Calculated properties

Task: estimate the r2SCAN+rVV10 result for BiGeS4 (P-1).
Answer: volume of the conventional unit cell 301.0 Å³ and number of atoms in the cell 12

Task: estimate the r2SCAN+rVV10 result for FrCaI3 (Pnma).
Answer: unit-cell volume 882.0 Å³ and number of formula units Z 4

Task: estimate the r2SCAN result for chalcostibite copper antimony disulphide.
Answer: unit cell volume 335.8 Å³ and number of atoms in the cell 16

Q: What does r2SCAN+rVV10 give for C14H18N4O2S2Si (C2)?
A: The conventional cell volume (Z = 2) is 838.0 Å³.

Q: What does PBEsol give for Co3AgSn3 (Cm)?
A: The unit-cell volume (Z = 2) is 231.2 Å³.

Task: estimate the MACE-MPA-0 (machine-learned potential) result for In2TiAlSbAs3 (Cm).
Answer: unit cell volume 451.6 Å³, number of atoms in the cell 16 and volume per atom 28.23 Å³

Q: What does r2SCAN+rVV10 give for La3AsS6 (Cmc21)?
A: The conventional cell volume is 1082 Å³ and the number of formula units Z is 4.

Task: estimate the r2SCAN+U+rVV10 result for CaMg3Cr8F48 (P-1).
Answer: conventional cell volume (60 atoms) 727.8 Å³

Q: What does r2SCAN+D3(BJ) give for monoclinic gallium monotelluride?
A: The unit cell volume (Z = 12) is 731.7 Å³.

Task: estimate the r2SCAN result for Zn2SiS2 (Imm2).
Answer: conventional cell volume 395.8 Å³ and number of atoms in the cell 20

Task: estimate the BEEF-vdW result for LiZrPd (P4/nmm).
Answer: conventional cell volume (Z = 2) 107.2 Å³

Q: What does PET-MAD-S 1.6 (machine-learned potential) give for WMoGeSi3 (Pm)?
A: The unit cell volume is 164.7 Å³, the number of formula units Z is 2 and the volume per atom is 13.73 Å³.

Q: What does r2SCAN give for TiIr4In3 (I4/mmm)?
A: The unit cell volume is 261.1 Å³ and the number of formula units Z is 2.

Task: estimate the GFN1-xTB (tight binding) result for Ga4P2AsSb (Pmm2).
Answer: unit-cell volume (8 atoms) 194.4 Å³

Q: What does r2SCAN give for AuSiNS (C2/c)?
A: The unit cell volume (Z = 8) is 550.4 Å³.

Task: estimate the HSE06+D3 result for dimorphite (tetraarsenic trisulfide).
Answer: unit-cell volume (Z = 4) 805.8 Å³

Task: estimate the r2SCAN result for BaAg2MnO6 (P21).
Answer: volume of the unit cell 900.0 Å³, number of formula units Z 6 and volume per atom 15.00 Å³

Task: estimate the PBEsol result for Y2Ag2MgGa2 (C2/m).
Answer: unit cell volume 287.8 Å³, number of atoms in the cell 14 and volume per atom 20.56 Å³

Q: What does r2SCAN give for Ag2Cu2Al5In3 (Fmm2)?
A: The cell volume V is 913.7 Å³ and the number of formula units Z is 4.

Q: What does r2SCAN give for Rb2K2BeAs2 (R-3m)?
A: The unit cell volume (hexagonal axes, Z = 3) is 764.4 Å³.

Q: What does r2SCAN give for Ag3Sb (P63/mmc)?
A: The volume of the unit cell (Z = 2) is 168.4 Å³.

Task: estimate the r2SCAN result for LiCa6Ni3O12 (R-3).
Answer: conventional cell volume (hexagonal axes, Z = 6) 1469 Å³ and volume per atom 11.13 Å³

Q: What does r2SCAN give for hexagonal perovskite rubidium nickel trichloride?
A: The unit cell volume (10 atoms) is 249.1 Å³ and the volume per atom is 24.91 Å³.

Q: What does vdW-DF3-opt2 give for B4As3N (P-43m)?
A: The unit cell volume is 93.08 Å³ and the number of formula units Z is 1.